Simulation summary

When Hf4VRuN4 (Cm) is calculated with DFT (r2SCAN), the formation energy is -1.4 eV per atom.

We ran DFT (r2SCAN) on K3RbIn2Sb2 (Pm) and found that its formation energy is -0.5 eV per atom.

We ran r2SCAN+rVV10 on CmAs (Fm-3m) and found that its formation energy is -1.6 eV per atom.

We ran DFT (r2SCAN) on cubic RbLi₄Zn₃F₁₂ (Im3̄, No. 204) and found that its formation energy is -2.7 eV per atom.

We ran DFT (r2SCAN) on Heusler Ni$_{2}$MnGe (Fm-3m) and found that its formation energy is -0.3 eV per atom.

When Ba$_{3}$PbFe$_{2}$O$_{9}$ (P-3m1) is calculated with r2SCAN+U, the formation energy is -2.1 eV per atom.

We ran DFT (r2SCAN) on BaTl$_{2}$Se$_{2}$O$_{8}$ (R-3m) and found that its formation energy is -1.4 eV per atom.

We ran r2SCAN+U on Cu$_{3}$Mn(PO$_{4}$)$_{4}$ (Pm) and found that its formation energy is -1.8 eV per atom.

When ScZrAl$_{2}$ (Amm2) is calculated with DFT (r2SCAN), the formation energy is -0.5 eV per atom.

We ran rVV10 on orthorhombic Sb$_{2}$Se$_{3}$ (Pnma) and found that its formation energy is -0.2 eV per atom. Experimentally, it has a formation enthalpy of -127.6 kJ/mol (orthorhombic, 298 K).

We ran hybrid DFT (HSE06) on KCdSbI5Br (P1) and found that its formation energy is -0.9 eV per atom.

When Ba3AmRu2O9 (P63/mmc) is calculated with DFT (r2SCAN), the formation energy is -2.4 eV per atom.

When Mo3NbCN2 (Imm2) is calculated with DFT (LDA) (remark: doubtful: it includes the strain energy of another functional's geometry), the formation energy is -0.6 eV per atom.

We ran SOGGA on Fe$_{2}$Pt$_{3}$Ni$_{7}$ (C2/m) (remark: doubtful: it includes the strain energy of another functional's geometry) and found that its formation energy is -0.1 eV per atom.

We ran rVV10 on ordered Si$_{0.75}$Ge$_{0.25}$S (Cm) and found that its formation energy is -0.5 eV per atom.

We ran r2SCAN+U on Ba$_{2}$YFeO$_{5}$ (P2$_{1}$/c) and found that its formation energy is -3.0 eV per atom.